| formula | symmetry | case | functional | remark | work function Φ [eV] |
|---|---|---|---|---|---|
| (0001)-oriented rhombohedral PdAu2Zn2 surface | R-3m | 9.5 Å film | HISS | doubtful | 4.49 |
| (001)-oriented orthorhombic Ti4O surface | Pmmm | top layer 2 Ti, then 2 Ti and Ti2O2 | r²SCAN | - | 3.53 |
| CaIr3B2 | P6/mmm | (10-12) surface | r²SCAN | - | 3.84 |
| (0001)-oriented trigonal HfInB surface | P-3m1 | - | r²SCAN | - | 4.08 |